crystal & space group & system & theory & defect-free depairing current density jdp [MA/cm²] \\
\hline
Hf3Sn & P63/mmc, hexagonal & spin-orbit: if heavy & derived from Eliashberg theory (on r2SCAN's linear response, with PBEsol's spin-orbit correction) & 13.11 \\
Ti3Ta2B6 & Cmmm, orthorhombic & - & derived from Eliashberg theory (on r2SCAN's linear response, with PBEsol's spin-orbit correction) & 0.00 \\